Computed values

CaHgAs (P6_3/mmc) by DFT-PBE -> volume of the conventional unit cell (6 atoms) 150.2 Å³, volume per atom 25.04 Å³
HfTi7N8 (P2/m) by DFT (r2SCAN) -> unit cell volume 157.0 Å³, number of formula units Z 1, volume per atom 9.813 Å³
Na3Ba2CaP2Bi (Amm2) by DFT-PBEsol -> volume of the conventional unit cell 505.1 Å³, number of atoms in the cell 18, volume per atom 28.06 Å³
MgHfN2 (I-42d) by DFT-PBE -> unit cell volume 228.0 Å³, number of formula units Z 4, volume per atom 14.25 Å³
Pu3Ir4P4 (Immm) by DFT (r2SCAN) -> unit-cell volume 386.3 Å³, number of formula units Z 2
PtAgCuAl (Pmmm) by EAM (force field) (remark: doubtful: it relaxed to a cell whose proportions differ from the given one's by over 8%) -> unit cell volume (4 atoms) 58.49 Å³
Al3BP4 (P-43m) by MACE-MPA-0 (machine-learned potential) -> volume of the unit cell 148.0 Å³, number of formula units Z 1
ThRhP (F-43m) by hybrid DFT (HSE06) -> volume of the conventional unit cell 258.5 Å³, number of atoms in the cell 12
MgRh2Tl (I4/mmm) by DFT (r2SCAN) -> unit cell volume (16 atoms) 258.2 Å³
Al6C3N2 (R-3m) by DFT-PBEsol -> unit cell volume (hexagonal axes) 370.4 Å³, number of formula units Z 3, volume per atom 11.23 Å³
Na5HClF3 (Cm) by SevenNet-0+D3(BJ) (machine-learned potential) -> unit-cell volume 288.0 Å³, number of formula units Z 2, volume per atom 14.40 Å³
Y3GaO6 (Cmc2_1) by PET-OMAD-S (machine-learned potential) -> conventional cell volume 521.0 Å³, number of formula units Z 4, volume per atom 13.03 Å³
GaAlSb2 (Cm) by PET-MAD-S 1.6 (machine-learned potential) -> conventional cell volume 192.9 Å³, number of atoms in the cell 8
Cs2PbC14Bi6 (P-6) by r2SCAN+rVV10 -> unit cell volume (23 atoms) 527.2 Å³
AgCdPS4 (I-4) by hybrid DFT (HSE06) -> volume of the unit cell 348.0 Å³, number of formula units Z 2
BaSrV2S6 (P-6m2) by SevenNet-l3i5 (machine-learned potential) -> unit-cell volume 218.3 Å³, number of formula units Z 1
Y2S3 (diyttrium trisulfide) (Pbcn) by r2SCAN+rVV10 -> volume of the conventional unit cell (Z = 4) 484.0 Å³
Ba2CaAs2 (Cmc2_1) by DFT (r2SCAN) -> unit cell volume (20 atoms) 721.9 Å³, volume per atom 36.09 Å³
PbSiC2 (Pmm2) by rev-vdW-DF2 -> conventional cell volume 63.13 Å³, number of atoms in the cell 4
Cs4SnTe2S2 (Cmm2) by PET-OMAD-S (machine-learned potential) -> cell volume V (18 atoms) 770.7 Å³
Na2Li2Se3O (P3m1) by MACE-MPA-0+D3(BJ) (machine-learned potential) -> volume of the conventional unit cell (Z = 1) 151.8 Å³, volume per atom 18.98 Å³
Ta4Fe2NiPtSn4 (I-4) by hybrid DFT (HSE06) -> cell volume (Z = 2) 431.3 Å³
K3SbSe4 (R3c) by DFT-PBE -> conventional cell volume (hexagonal axes, 48 atoms) 1637 Å³
Pb2PuI6 (C2/m) by r2SCAN+rVV10 -> cell volume (Z = 2) 763.9 Å³